Simulation summary

crystal, space group, method, result
Pr6Fe13Hg, "I4/mcm, tetragonal", r2SCAN meta-GGA, convex hull distance ΔE_hull 34 meV per atom; density of states at the Fermi level 0.77 per eV per atom; Sommerfeld constant without mass enhancement 36.2 mJ/(mol K²); mass density 7.52 g/cm³; total magnetization excluding 4f moments 30.62 μB per formula unit; SOC-corrected formation energy -0.031 eV per atom
LaPd4Au2, "I4/mmm, tetragonal", r2SCAN meta-GGA, convex hull distance ΔE_hull 20 meV per atom; atomisation energy per atom 4.44 eV per atom; density of states at the Fermi level 0.37 per eV per atom; Sommerfeld constant without mass enhancement 6.16 mJ/(mol K²); mass density 12.45 g/cm³; SOC-corrected formation energy -0.566 eV per atom
Mg6Ag2Zn, "P-3m1, trigonal", r2SCAN meta-GGA, convex hull distance ΔE_hull 44 meV per atom; atomisation energy per atom 2.04 eV per atom; density of states at the Fermi level 0.29 per eV per atom; Sommerfeld constant without mass enhancement 6.12 mJ/(mol K²); mass density 4.12 g/cm³
Sc2MoRh5B2, "P4/mbm, tetragonal", r2SCAN meta-GGA, convex hull distance ΔE_hull 103 meV per atom; atomisation energy per atom 6.01 eV per atom; density of states at the Fermi level 0.62 per eV per atom; Sommerfeld constant without mass enhancement 14.7 mJ/(mol K²); mass density 8.85 g/cm³
LaAu4Zn2Al, R-3m, r2SCAN meta-GGA, convex hull distance ΔE_hull 69 meV per atom; atomisation energy per atom 3.53 eV per atom; density of states at the Fermi level 0.32 per eV per atom; Sommerfeld constant without mass enhancement 6.08 mJ/(mol K²); mass density 11.73 g/cm³; SOC-corrected formation energy -0.530 eV per atom
Sc3CuSe, "Cmcm, orthorhombic", r2SCAN meta-GGA, convex hull distance ΔE_hull 87 meV per atom; atomisation energy per atom 4.47 eV per atom; density of states at the Fermi level 0.57 per eV per atom; Sommerfeld constant without mass enhancement 6.75 mJ/(mol K²); mass density 4.42 g/cm³
La4SbPTe2, "P2/m, monoclinic", r2SCAN+rVV10, convex hull distance ΔE_hull 22 meV per atom; atomisation energy per atom 5.33 eV per atom; density of states at the Fermi level 0.47 per eV per atom; Sommerfeld constant without mass enhancement 8.80 mJ/(mol K²); mass density 6.16 g/cm³; SOC-corrected formation energy -1.795 eV per atom
YZrPSe, "R3m, rhombohedral", r2SCAN meta-GGA, convex hull distance ΔE_hull 100 meV per atom; atomisation energy per atom 5.67 eV per atom; density of states at the Fermi level 0.27 per eV per atom; Sommerfeld constant without mass enhancement 2.56 mJ/(mol K²); mass density 5.60 g/cm³
VCr2Ga, "Ama2, orthorhombic", r2SCAN meta-GGA, convex hull distance ΔE_hull 59 meV per atom; atomisation energy per atom 3.71 eV per atom; density of states at the Fermi level 0.52 per eV per atom; Sommerfeld constant without mass enhancement 4.88 mJ/(mol K²); mass density 6.64 g/cm³
Ni4AuAl5, "P4/mmm, tetragonal", r2SCAN meta-GGA, convex hull distance ΔE_hull 30 meV per atom; atomisation energy per atom 4.59 eV per atom; density of states at the Fermi level 0.34 per eV per atom; Sommerfeld constant without mass enhancement 7.9 mJ/(mol K²); mass density 7.47 g/cm³; SOC-corrected formation energy -0.597 eV per atom
Ca2Pt2Si, Fdd2, r2SCAN meta-GGA, convex hull distance ΔE_hull 0.0 meV per atom; atomisation energy per atom 5.13 eV per atom; density of states at the Fermi level 0.35 per eV per atom; Sommerfeld constant without mass enhancement 4.05 mJ/(mol K²); mass density 7.91 g/cm³; SOC-corrected formation energy -1.065 eV per atom
La2MgPd4Ga3, P-4m2, r2SCAN meta-GGA, convex hull distance ΔE_hull 22 meV per atom; atomisation energy per atom 4.27 eV per atom; density of states at the Fermi level 0.63 per eV per atom; Sommerfeld constant without mass enhancement 14.8 mJ/(mol K²); mass density 7.78 g/cm³